Calculated properties

GGA-PBEsol gives tetragonal KInTe2 (#140) a unit cell volume (16 atoms) of 532.9 Å³.
rev-vdW-DF2 gives hexagonal Pt2B (#194) a unit-cell volume (6 atoms) of 77.10 Å³.
MACE-MPA-0 (machine-learned potential) predicts that B2 PdIn has a volume of the conventional unit cell (2 atoms) of 35.67 Å³ and a volume per atom of 17.84 Å³.
r²SCAN predicts that monoclinic In4N3P (#8) has a volume of the conventional unit cell of 570.8 Å³, a number of formula units Z of 4 and a volume per atom of 17.84 Å³.
GGA-PBEsol predicts that tetragonal Cd2Y6Ga3Si (#107) has a volume of the conventional unit cell of 545.4 Å³ and a number of formula units Z of 2.
GGA-PBEsol gives orthorhombic W2CuRh (#25) a unit cell volume (Z = 1) of 56.10 Å³.
GGA-PBEsol predicts that hexagonal RhAl3 (#187) has a volume of the unit cell of 60.54 Å³ and a number of formula units Z of 1.
PBE+U predicts that orthorhombic CsYV2O7 (#26) has a cell volume of 306.7 Å³ and a number of atoms in the cell of 22.